Simulation summary

formula & space group & system & theory & result & expt. \\
\hline
C4H11NO6P2 & P-1 & - & DFT-HSE06 & computed smallest direct band-gap energy Eg,dir 7.65 eV; computed Eg^SOC 7.56 eV & - \\
monoclinic C₈H₈CdN₄S₂ & C2/c & - & DFT-HSE06 & computed smallest direct band-gap energy Eg,dir 4.37 eV; computed Eg^SOC 4.37 eV & - \\
Rb2SrCeS4 & P2/m & - & DFT-HSE06 & computed smallest direct band-gap energy Eg,dir 2.30 eV; computed Eg^SOC 1.95 eV; computed direct band gap with SOC 2.17 eV & - \\
trigonal F₆HfInNa & P3̄1c & - & DFT-r2SCAN & computed smallest direct band-gap energy Eg,dir 4.59 eV; computed Eg^SOC 4.57 eV & - \\
YbNi2F8 & C2 & - & DFT-HSE06 & computed smallest direct band-gap energy Eg,dir 2.03 eV & - \\
wurtzite LaN & P63mc & - & DFT-HSE06 & computed smallest direct band-gap energy Eg,dir 2.43 eV; computed Eg^SOC 2.14 eV & - \\
β-iron tetraphosphide & - & - & DFT-HSE06 & computed smallest direct band-gap energy Eg,dir 1.85 eV; computed Eg^SOC 1.72 eV & FeP4 (monoclinic, P21/c): band gap = 0.32 eV (300 K, thermal gap, twice the resistivity activation energy, resistivity vs temperature) \\
monoclinic AlLiO₆Si₂ & C2/c & - & revPBE & computed smallest direct band-gap energy Eg,dir 5.42 eV & - \\
chalcopyrite silver indium sulfide & - & based on the r2SCAN crystal structure & PBE0 & computed smallest direct band-gap energy Eg,dir 2.11 eV & band gap = 1.87 eV (chalcopyrite, direct) \\
trigonal F₆LiRbZr & P3̄1c & - & DFT-HSE06 & computed smallest direct band-gap energy Eg,dir 9.39 eV; computed Eg^SOC 9.35 eV & - \\
tetragonal ordered MgTe₀.₅Se₀.₅ & P4/mmm & - & DFT-HSE06 & computed smallest direct band-gap energy Eg,dir 1.67 eV; computed Eg^SOC 1.19 eV; computed direct band gap with SOC 1.42 eV & - \\
monoclinic ClFeO₇Te₃ & P2₁/c & - & DFT-HSE06 & computed smallest direct band-gap energy Eg,dir 3.36 eV; computed Eg^SOC 3.34 eV & - \\
triclinic GaLi₂O₄V & P1̄ & - & DFT-HSE06 & computed smallest direct band-gap energy Eg,dir 3.03 eV & - \\
MgAl2Te4 & I-42m & - & r2SCAN+rVV10 & computed smallest direct band-gap energy Eg,dir 1.97 eV; computed Eg^SOC 1.73 eV & - \\
monoclinic BiLuO₄ & P2/c & - & GW (G0W0 from r2SCAN) & computed smallest direct band-gap energy Eg,dir 2.10 eV; quasiparticle weight at the valence band maximum 0.71; quasiparticle residue at the bottom of the conduction band 0.76; computed Eg^SOC 2.01 eV; computed direct band gap with SOC 2.06 eV & - \\
tetragonal BrF₂In & P4₂/mnm & - & DFT-r2SCAN & computed smallest direct band-gap energy Eg,dir 2.52 eV & - \\